{"compound": "Y5V2O12", "space_group": "C2/m", "method": "hybrid DFT (HSE06)", "highest V on-site moment magnitude within atom-centered spheres [μB]": 0.42}
{"compound": "Ti3C2N", "space_group": "Immm", "method": "DFT (r2SCAN)", "mass density [g/cc]": 5.08, "formation energy with respect to competing phases [meV per atom]": -5, "cohesive energy per atom [eV/atom]": 7.02, "N(EF) [per eV per atom]": 0.25}
{"compound": "La3Ag4Ga4", "space_group": "Immm", "method": "DFT (r2SCAN)", "density of states at the Fermi level [per eV per atom]": 0.69}
{"compound": "Cr2SbS2", "space_group": "P21/m", "system": "121Sb Mössbauer spectrum", "method": "DFT (r2SCAN)", "chemical isomer shift of antimony with respect to InSb [mm/s]": -0.66, "signed quadrupole coupling constant (QCC) of Sb [mm/s]": 10.29, "principal component of the electric field gradient at the antimony site [×10²¹ V/m²]": -23.5, "Sb-site field-gradient asymmetry parameter": 0.08}
{"compound": "Ag3ScF7", "space_group": "Cm", "method": "DFT (r2SCAN)", "logarithmic volume derivative of the magnetic moment": 0.01, "bulk modulus (K) [GPa]": 59.8}
{"compound": "D022 VPt3", "space_group": "I4/mmm", "system": "+1.5% biaxial strain in the (100) plane", "method": "WC", "electronic DOS in a window of about ±0.2 eV centered on the Fermi energy [states/eV per atom]": 0.927, "Fermi velocity averaged over the Fermi surface [10⁵ m/s]": 3.174, "spin polarization near EF [%]": 30.02, "largest single-site spin moment (m_max) [μB]": 0.657, "measured": "unstrained VPt3 (phase not stated): ordered moment 1 μB (for V, 1.7 K, atomically ordered)"}
{"compound": "AmTiSbO6", "space_group": "P312", "method": "DFT (r2SCAN)", "mean Bader effective charge QB of Am [e]": 2.25, "mean Bader effective charge QB of Ti [e]": 2.35, "mean Bader effective charge QB of Sb [e]": 3.07, "mean Bader effective charge QB of O [e]": -1.28}
{"compound": "Cs4V2O3(SO4)4", "space_group": "P-1", "method": "DFT (r2SCAN)", "mean Bader effective charge QB of Cs [e]": 0.94, "mean Bader effective charge QB of V [e]": 2.28, "mean Bader effective charge QB of S [e]": 4.02, "mean Bader effective charge QB of O [e]": -1.28}